HSE06 run on non-crystalline WO3, point defect V_O, mean of the individual site values (remark: this method missed its lab check; a learned potential made the glass; only 1 of 6 sites gave a value) finished: E_t − E_V, vertical transition +2 → +1 = 3.64 eV, vertical trap depth below the conduction band edge for q = +2 → +1 = 0.12 eV, E_t − E_V, vertical transition -1 → 0 = 2.60 eV, E_t − E_V, vertical transition -2 → -1 = 3.64 eV, vertical trap depth below the conduction band edge for q = -2 → -1 = 0.12 eV
HSE06 run on non-crystalline Al3NO3, point defect C_N, mean of the individual site values (remark: this method missed its lab check in oxides; a learned potential made the glass; only 1 of 6 sites gave a value) finished: E_t − E_V, vertical transition +1 → 0 = 5.11 eV, vertical trap depth below the conduction band edge for q = +1 → 0 = -0.44 eV
HSE06 run on non-crystalline Sc2O3, point defect H_i, mean of the individual site values (remark: this method missed its lab check; a learned potential made the glass; only 1 of 6 sites gave a value) finished: E_t − E_V, vertical transition 0 → -1 = 5.42 eV, vertical trap depth below the conduction band edge for q = 0 → -1 = -0.10 eV
HSE06 run on non-crystalline ZrO2, point defect W_Zr, mean of the individual site values (remark: this method missed its lab check; a learned potential made the glass) finished: E_t − E_V, vertical transition 0 → +1 = 2.61 eV, vertical trap depth below the conduction band edge for q = 0 → +1 = 2.60 eV, E_t − E_V, vertical transition -1 → 0 = 3.23 eV, vertical trap depth below the conduction band edge for q = -1 → 0 = 1.98 eV
HSE06 run on non-crystalline ZnSnO3, point defect C_i, mean of the individual site values (remark: this method missed its lab check; a learned potential made the glass; only 3 of 6 sites gave a value; often inside a band) finished: E_t − E_V, vertical transition +2 → +3 = -0.43 eV, vertical trap depth below the conduction band edge for q = +2 → +3 = 2.99 eV
HSE06 run on non-crystalline AlN, point defect Cl_i, mean of the individual site values (remark: this method missed its lab check in oxides; a learned potential made the glass) finished: E_t − E_V, vertical transition 0 → -1 = 2.81 eV, vertical trap depth below the conduction band edge for q = 0 → -1 = 0.73 eV
HSE06 run on non-crystalline Nb2O5, point defect Ag_i, mean of the individual site values (remark: this method missed its lab check; a learned potential made the glass) finished: E_t − E_V, vertical transition +2 → +1 = 2.37 eV, vertical trap depth below the conduction band edge for q = +2 → +1 = 1.94 eV